Calculated properties

Calculations on GaCrTeO6 (space group P42nm) (temperature: 300, mass of: Te, mass: 179.0) with Boltzmann equation in r2SCAN+U, with Te's mass set to 179 yield an average phonon linewidth-to-frequency ratio at 300 K from the r2SCAN+U Boltzmann transport equation with the mass of one element modified of 0.79 %, a fraction of κL due to wave-like tunneling at 300 K from the r2SCAN+U Boltzmann transport equation with one element's atomic mass altered of 1.15 %, a ratio of four-phonon to total scattering for heat-transporting modes at T = 300 K in an r2SCAN+U BTE calculation with the mass of one atomic species altered of 2.6 % and a phonon MFP at 50% κL accumulation at 300 K from the r2SCAN+U BTE with the atomic mass of one element modified of 111.3 nm.
With Boltzmann equation in r2SCAN+U, with Sb's mass set to 180.9, we obtain for FeTiSbO₆ (space group P4₂nm, no. 102) (temperature: 300, mass of: Sb, mass: 180.9) an average phonon linewidth-to-frequency ratio at 300 K from the r2SCAN+U Boltzmann transport equation with the mass of one element modified of 1.68 %, a fraction of κL due to wave-like tunneling at 300 K from the r2SCAN+U Boltzmann transport equation with one element's atomic mass altered of 4.13 %, a ratio of four-phonon to total scattering for heat-transporting modes at T = 300 K in an r2SCAN+U BTE calculation with the mass of one atomic species altered of 3.3 % and a phonon MFP at 50% κL accumulation at 300 K from the r2SCAN+U BTE with the atomic mass of one element modified of 68.9 nm.